Simulation summary

1. Ba2SiAsP [#59]: r2SCAN+rVV10 L* value 62, CIELAB a* 7, CIE 1976 b* coordinate -4, colour coordinate C* (CIELAB) 8
2. La2Ni9Ga [#65]: r²SCAN maximum ρλ over the transport axes 16.4 ×10⁻¹⁶ Ω m², current spin polarisation P 15 %
3. Pb2SeBr2 [#166]: r2SCAN+rVV10 shifted to the HSE06 gap refractive index extrapolated to infinite wavelength 2.73, electronic part of the relative permittivity (ε_el) 7.44, index of refraction n for 589 nm light 3.05, birefringence Δn at long wavelengths 0.090, birefringence at 589 nm 0.104, photon energy at which the direct absorption coefficient reaches 1 μm⁻¹ 2.57 eV
4. K2PdO2 [#71]: HSE06 computed E_g^dir 3.52 eV
5. 2H-SnS2 [#164], Al on the Sn site (AlSn): HSE06 (+/-) defect level above the top of the valence band 0.68 eV, (+/-) defect level below the bottom of the conduction band 1.64 eV
6. CuZn2GaTe4 [#121], (110) facet, CuGaTe2 termination above Zn2Te2, from the bulk band edges: r2SCAN+rVV10 surface ionization energy 5.0 eV
7. TiP-type MoC: PBEsol incompressibility 358 GPa
8. MgMnSe2 [Pna21]: r2SCAN+rVV10 cell volume per atom 25 Å3/atom
9. KMgMoCl6 [#163]: r2SCAN+U+rVV10 energy above hull (E_hull) 3 meV/atom, density 2.54 g/cm^3
10. Cu3CdTi4O12 [#204], r2SCAN+rVV10 optimized structure: HSE06 (remark: on the structure from r²SCAN+rVV10, of the electrons alone, at long wavelengths) refraction index 2.45, birefringence magnitude 0.000
11. CaNi2Ge2 [#139]: PBEsol density of states within about 0.2 eV of the Fermi energy 0.618 states/eV per atom, Drude plasma energy ħω_p averaged over directions 5.317 eV, Drude plasma frequency for light polarized in the basal plane 5.320 eV, Drude plasma energy ħω_p along the c axis 5.310 eV, product of resistivity and electron mean free path, averaged over directions 9.527 10⁻¹⁶ Ω m², basal-plane ρλ 8.819 10⁻¹⁶ Ω m²
12. Sr3Ti2O7(001) [I4/mmm] with an OsAl2(001) [I4/mmm] overlayer: r2SCAN+rVV10 work of separation per unit area 1.35 J/m^2, minimum distance across the interface d_min 1.81 Å
13. LaY3Fe4C4 [#107]: r²SCAN frequency of the lowest Γ-point optical mode (negative values denote imaginary frequencies) 84.84 cm-1
14. MgHgMn2Te4 [#160]: r²SCAN (remark: not the ground state) magnetization M 1.2 μ_B/atom
15. BaCaGa2Si2 [P63/mmc]: rev-vdW-DF2 density of states within about 0.4 eV of the Fermi energy 0.392 states/eV per atom
16. C14H13N3O2S [P-1]: r2SCAN+rVV10 cell volume per atom 9 Å3/atom
17. C8H8Cu2N8 [#14], vacancy on the H sublattice (VH), 4e site (0.07, 0.01, 0.85): HSE06 (remark: further charges may be stable) (0/-) defect level above the top of the valence band 2.80 eV, (0/-) defect level below the bottom of the conduction band 1.29 eV
18. Sr2CuF8 [#2]: HSE06 computed E_g^dir 2.99 eV
19. Ba3Sr3As4P2 [#189]: r2SCAN+rVV10 electron mass m* in the basal (ab) plane 0.93 m_0, electron effective mass along the c axis 0.087 m_0
20. Zr2VN2 [#12]: r²SCAN second-order elastic constant C44 109 GPa, second-order elastic constant C55 145 GPa, second-order elastic constant C66 112 GPa, second-order elastic constant C15 5.0 GPa, second-order elastic constant C25 4.0 GPa, second-order elastic constant C35 2.8 GPa
21. CdSb2O6 [#162]: the study of doping limits (r2SCAN, against HSE06's band edges) n-type Fermi-level limit below E_C -1.17 eV, Fermi-level limit for hole doping, measured upward from the top of the valence band 1.66 eV
22. K3TcO3 [#63]: r²SCAN m_e* (DOS) 9.4 m_0, conduction-band effective DOS at room temperature 7.3e+20 cm^-3, ΔE to next CB (same spin) 0.13 eV, valence-band hole effective mass 33 m_0, m*_DOS,h 18 m_0, VB effective density of states at room temperature 1.9e+21 cm^-3
23. Ba7RhAu3 [#8]: r²SCAN N(E_F) with SOC 0.62 per eV per atom
24. Hf2GeAs [#166]: r²SCAN mean Bader basin volume V_Bader of Hf 14.4 Å³, mean Bader basin volume V_Bader of Ge 24.9 Å³, mean Bader basin volume V_Bader of As 25.5 Å³